First-principles data

compound; space group; case; functional; remark; result
Mg3ZnO4; Cmmm; -; r2SCAN meta-GGA; -; static relative permittivity 12.3
CuSeF; Pmn2₁; -; r2SCAN meta-GGA; -; "real permittivity ε′ at 633 nm -3.2; ε2 at 633 nm 11"
RbY₂InS₄; P-6m2; -; PET-OMAD-S (machine-learned potential); -; softest optical mode frequency at q = 0 (negative if unstable) 42.32 1/cm
C₁₀H₉F₃N₂O; P2₁; -; r2SCAN+rVV10; -; "EFG tensor eigenvalue Vzz for O 16.0 ×10²¹ V/m²; η of the EFG at O 0.95; absolute value of the nuclear quadrupole coupling constant of oxygen 9.90 MHz; position of the highest-frequency peak in the oxygen NQR spectrum 2.64 MHz"
C₀.₉₃₃Sn₀.₀₆₇; Fd-3m; random alloy; HSE06 hybrid DFT; Its mixing energy is beyond any such alloy's, so the calculation probably failed; calculated band-gap energy (incl. SOC) 3.23 eV
InTa(PO₄)₂(SO₄); Cc; -; r2SCAN meta-GGA; -; "average atomic basin volume of indium from Bader analysis 11.4 Å3; average atomic basin volume of tantalum from Bader analysis 9.1 Å3; average atomic basin volume of phosphorus from Bader analysis 2.8 Å3; average atomic basin volume of sulfur from Bader analysis 3.4 Å3; average atomic basin volume of oxygen from Bader analysis 16.4 Å3"
TiV₁₄Cr; Cmmm; -; r2SCAN meta-GGA; -; "3d-projected electron count per Ti site in the occupied bands 3.0; DOS-weighted average of E − EF over occupied Ti 3d states -1.54 eV; 3d-projected electron count per V site in the occupied bands 4.0; DOS-weighted average of E − EF over occupied V 3d states -1.36 eV; 3d-projected electron count per Cr site in the occupied bands 5.2; DOS-weighted average of E − EF over occupied Cr 3d states -1.71 eV"
MgFeB4; Cmmm; -; r2SCAN meta-GGA; -; "EFG tensor eigenvalue Vzz for Mg 0.32 ×10²¹ V/m²; η of the EFG at Mg 0.06; absolute value of the nuclear quadrupole coupling constant of magnesium 1.52 MHz; position of the highest-frequency peak in the magnesium NQR spectrum 0.455 MHz; EFG tensor eigenvalue Vzz for Fe -3.81 ×10²¹ V/m²; η of the EFG at Fe 0.83"
cubic iron monosilicide (110)/cubic HfPdSn(110); -; -; r2SCAN+rVV10; -; "interfacial work of separation 4.19 J/m^2; shortest interatomic distance across the interface 2.47 Å; interface dipole Δ 1.09 eV"
RhCu₄Zn; C2/m; -; r2SCAN meta-GGA; -; "colour parameter L* 84; a* (CIELAB colour) -1; colour coordinate b* 3; chroma C* 3"
Al₄GeS₇; Pmn2₁; holes; HSE06+SOC; -; "Seebeck coefficient S at T = 900 K and doping concentration 1e+18 cm⁻³ 790 uV/K; Seebeck coefficient S at T = 900 K and doping concentration 1e+19 cm⁻³ 591 uV/K; Seebeck coefficient S at T = 900 K and doping concentration 1e+20 cm⁻³ 392 uV/K; Seebeck coefficient S at T = 900 K and doping concentration 1e+21 cm⁻³ 189 uV/K"
Ba₄Sn₃O₁₀; I4/mmm; -; r2SCAN meta-GGA; -; "main Raman peak position 548 1/cm; integrated intensity of the strongest Raman line as a percentage of the total 43; Raman efficiency (strongest line) 91 ×10⁻⁹ per cm per sr; summed Raman efficiency ΣS_i (all peaks) 210 ×10⁻⁹ per cm per sr; average high-frequency dielectric constant ε∞ 4.18"